Crystal & Symmetry & System & Theory & Result \\
\hline
WNb5 & #65 & - & WC & density of states within about 0.2 eV of the Fermi level 1.273 states/eV per atom \\
cubic Laves phase Ir2Y & - & - & AM05+U & density of states within about 0.2 eV of the Fermi level 0.670 states/eV per atom \\
PdCo2Fe5 & #119 & under biaxial strain of +1.5% in the (001) plane & PBEsol & density of states within about 0.2 eV of the Fermi level 0.959 states/eV per atom; spin polarisation near the Fermi level -59.93 %; largest spin moment on one atom 2.669 μB; energy relative to the unstrained cell 2.142 meV/atom; mean in-plane stress, positive in tension 2.308 GPa \\
RhCo2Fe & #119 & at 4 GPa & PBEsol+SOC & density of states within about 0.2 eV of the Fermi level 1.433 states/eV per atom; largest spin moment on one atom 2.640 μB; largest orbital moment on one atom, in size 0.085 μB \\